With DFT-HSE06, we obtain for irarsite (IrAsS) [P213] a unit cell volume (12 atoms) of 193.3 Å³. Calculations on Sc4Ge2Br3Cl [Cm] with r2SCAN+D3(BJ) yield a unit cell volume (20 atoms) of 482.6 Å³. With DFT-HSE06, we obtain for Ga4ZnAs4S [R3m] a unit cell volume (hexagonal axes, 30 atoms) of 673.8 Å³. Calculations on filled skutterudite Fe4LaP12 with DFT-PBEsol yield a volume of the unit cell of 464.2 Å³, a number of atoms in the cell of 34 and a volume per atom of 13.65 Å³. Calculations on neptunium (Np) [P4/nmm] with SOGGA11 yield a unit-cell volume (4 atoms) of 66.95 Å³. Calculations on ZnN6 [C2] with CHGNet 0.3.0 (machine-learned potential) yield a unit cell volume of 430.0 Å³ and a number of atoms in the cell of 28. With RPBE, we obtain for MnFe2Si [Fm-3m] a unit cell volume of 178.7 Å³ and a number of atoms in the cell of 16. Calculations on rock-salt hafnium carbide [Fm-3m] with DFT-r2SCAN yield a unit cell volume of 100.4 Å³, a number of formula units Z of 4 and a volume per atom of 12.55 Å³. With GFN1-xTB (tight binding), we obtain for MoW3Se8 [Pmm2] a conventional cell volume of 228.5 Å³ and a number of formula units Z of 1. With r2SCAN+rVV10, we obtain for Hg3Rb2Te4 [P42/mcm] a conventional cell volume of 641.2 Å³ and a number of formula units Z of 2. Calculations on ZnCd2S3 [P3m1] with PET-OMAD-S (machine-learned potential) yield a unit cell volume of 137.0 Å³ and a number of formula units Z of 1. Calculations on PtNiSb2 [P-3m1] with DFT (LDA) yield a conventional cell volume (Z = 1) of 73.41 Å³. Calculations on Al4N2PAs [Amm2] with DFT-PBEsol yield a unit-cell volume (Z = 2) of 242.5 Å³. With vdW-DF2, we obtain for Ni15Mn [Pm-3m] a volume of the unit cell of 191.7 Å³ and a number of atoms in the cell of 16. With DFT-PBEsol, we obtain for IrAuCs2Cl6 [Fm-3m] a volume of the conventional unit cell (Z = 4) of 1012 Å³ and a volume per atom of 25.31 Å³. With DFT-HSE06, we obtain for Ni10SnMn [C2/m] (remark: doubtful: the cell isn't fully relaxed) a cell volume (Z = 2) of 287.5 Å³. With DFT-r2SCAN, we obtain for ZnFe2W [Fm-3m] a unit-cell volume of 207.2 Å³, a number of atoms in the cell of 16 and a volume per atom of 12.95 Å³. Calculations on Ru2LaGe2 [I4/mmm] with DFT-PBE yield a cell volume of 190.6 Å³ and a number of atoms in the cell of 10. Calculations on C6H14Cl4CoSb2 [P21/c] with r2SCAN+D3(BJ) yield a unit cell volume of 1380 Å³ and a number of atoms in the cell of 108. Calculations on Ni2MoMgC [P4/mmm] with PET-OMat-S (machine-learned potential) yield a cell volume V of 61.71 Å³ and a number of formula units Z of 1. With MACE-MPA-0 (machine-learned potential), we obtain for AuZr4AsO2 [P-6m2] a cell volume (8 atoms) of 134.4 Å³. Calculations on CsSnBr3 [P4/mbm] with DFT-r2SCAN yield a unit cell volume of 391.7 Å³ and a number of formula units Z of 2. With r2SCAN+U, we obtain for TlMnP2O8 [R-3] a unit cell volume (hexagonal axes, Z = 3) of 425.2 Å³. Calculations on W3Re2Ta2 [Cm] with DFT-PBEsol yield a volume of the unit cell of 221.7 Å³ and a number of formula units Z of 2. With PET-OMat-S (machine-learned potential), we obtain for CoFe4Mn2 [R3m] a cell volume (hexagonal axes, 21 atoms) of 228.5 Å³. With DFT-r2SCAN, we obtain for AlTi7 [P-6m2] a unit cell volume of 136.0 Å³ and a number of atoms in the cell of 8. Calculations on zirconium dibromide (ZrBr2) [P-3m1] with DFT-PBE yield a volume of the unit cell of 86.16 Å³, a number of formula units Z of 1 and a volume per atom of 28.72 Å³. With DFT-PBEsol, we obtain for magnesium hafnate (MgHfO3) [R3c] a cell volume V (hexagonal axes, 30 atoms) of 337.4 Å³. Calculations on KBa7Bi3Se3 [R3] with DFT-r2SCAN yield a unit-cell volume (hexagonal axes, Z = 3) of 1648 Å³. Calculations on Na2TaNbO6 [C2] with r2SCAN+rVV10 yield a volume of the unit cell of 264.2 Å³ and a number of formula units Z of 2. Calculations on Sc3AlGaN5 [Imm2] with DFT-PBE yield a unit-cell volume (20 atoms) of 211.4 Å³. With optB88-vdW, we obtain for Zn3CdS3Se [P3m1] a conventional cell volume of 180.7 Å³, a number of atoms in the cell of 8 and a volume per atom of 22.59 Å³.